r²SCAN+rVV10 run on I3Ru (#12) finished: conventional cell volume (Z = 4) = 522.3 Å³
PET-OMat-S (machine-learned potential) run on Mg2Sc4Sn3Si (Amm2) finished: unit cell volume = 447.3 Å³, number of atoms in the cell = 20, volume per atom = 22.37 Å³
SevenNet-0 (machine-learned potential) run on As2O2Sn2Zn3 (#139) finished: volume of the conventional unit cell (Z = 2) = 319.8 Å³, volume per atom = 17.77 Å³
r²SCAN-L run on FeCoAl2 (P4/mmm) finished: volume of the conventional unit cell = 45.84 Å³, number of atoms in the cell = 4, volume per atom = 11.46 Å³
r2SCAN meta-GGA run on Al2TeS4 (I4/m) finished: unit cell volume (Z = 2) = 334.7 Å³
DFT (PBEsol) run on CuGaSc2 (#225) finished: unit cell volume (Z = 4) = 279.2 Å³, volume per atom = 17.45 Å³
optB88-vdW run on Ga2SeTi6 (#225) finished: cell volume V (Z = 4) = 656.3 Å³
r²SCAN+rVV10 run on C6O2F4 (P21/c) finished: unit-cell volume = 275.3 Å³, number of formula units Z = 2, volume per atom = 11.47 Å³
HSE06 hybrid DFT run on ErPdSb (#216) finished: cell volume = 278.7 Å³, number of formula units Z = 4
PET-OMAD-S (machine-learned potential) run on AgCuHgSeSiTe3 (#1) finished: cell volume (Z = 1) = 220.4 Å³
sX-LDA run on La3SSe2Te3Tl3 (#8) finished: unit-cell volume = 793.2 Å³, number of formula units Z = 2, volume per atom = 33.05 Å³
vdW-DF-cx run on O2Si (#181) finished: cell volume V (9 atoms) = 125.6 Å³, volume per atom = 13.95 Å³
r2SCAN meta-GGA run on FeHfMn (#74) finished: cell volume V (12 atoms) = 175.3 Å³, volume per atom = 14.61 Å³
PET-OMat-S (machine-learned potential) run on In6P4SbAs (Pm) finished: unit-cell volume = 341.9 Å³, number of atoms in the cell = 12
r2SCAN meta-GGA run on Al5AuMoTa (#25) finished: cell volume (8 atoms) = 124.2 Å³
r2SCAN meta-GGA run on Pt4Ag3Sn (I4/mmm) finished: volume of the conventional unit cell (16 atoms) = 263.3 Å³
DFT (PBEsol) run on Cu5Ni (#164) finished: unit cell volume = 67.36 Å³, number of atoms in the cell = 6
PET-OMAD-S (machine-learned potential) run on B1 AlN finished: cell volume V = 66.28 Å³, number of formula units Z = 4
r2SCAN meta-GGA run on Bi12GeO20 (#197) finished: conventional cell volume = 1059 Å³, number of formula units Z = 2
DFT (PBEsol) run on CeRuSi (#129) finished: cell volume = 114.9 Å³, number of formula units Z = 2, volume per atom = 19.16 Å³
r2SCAN meta-GGA run on Pd14PtZn (#123) finished: conventional cell volume = 237.9 Å³, number of atoms in the cell = 16
Tersoff (force field) run on cubic AsGa finished: unit cell volume (Z = 4) = 180.6 Å³, volume per atom = 22.58 Å³
AM05 run on AlCNb2 MAX phase finished: volume of the conventional unit cell (Z = 2) = 115.1 Å³, volume per atom = 14.39 Å³
r²SCAN+rVV10 run on hcp Xe (#194) finished: unit cell volume (2 atoms) = 115.2 Å³, volume per atom = 57.60 Å³